Q: What does r²SCAN with hybrid band edges give for the a-Zr0.6Si0.4O1.71N0.19/GaN interface (remark: a learned potential made the glass; this method failed a lab check: barrier for electrons)?
A: The electron barrier is 1.889 eV.

Q: What does r2SCAN give for PtPbBiO6 (space group P312) (+1.2% biaxial strain parallel to (0001))?
A: The density of states within about 0.2 eV of the Fermi level is 0.312 states/eV per atom, the energy relative to the unstrained cell is 2.779 meV/atom and the mean in-plane stress, positive in tension is 2.665 GPa.